First-principles data

compound; space group; theory; remark; result
AgIn3P2Se2; P-4m2; r2SCAN with spin–orbit coupling; The undoped crystal's own electrons and holes change the coefficient by 10 μV/K or more up to 10¹⁸ per cm³ at 600 K and up to 10¹⁹ at 900 K, and the second set's often at heavier doping and lower temperature too. Those values, of which some even have their sign reversed, hang on the gap, and on giving electrons and holes the same relaxation time. r2SCAN usually makes a gap too narrow. HSE06 gives these bands a gap of 0.92 eV; "undoped electrical conductivity over relaxation time at room temperature 0.00027 ×10¹⁸ per Ω m s; undoped electrical conductivity over relaxation time at 600 K 0.066 ×10¹⁸ per Ω m s; undoped electrical conductivity over relaxation time at 900 K 0.49 ×10¹⁸ per Ω m s"
BiZnO2F; P21/m; r2SCAN+rVV10; -; "bismuth 6s occupation number per atom 1.7; occupied Bi 6s band center relative to the valence band maximum -8.28 eV; bismuth 6p occupation number per atom 1.4; occupied Bi 6p band center relative to the valence band maximum -3.41 eV; zinc 3d occupation number per atom 9.9; occupied Zn 3d band center relative to the valence band maximum -4.28 eV"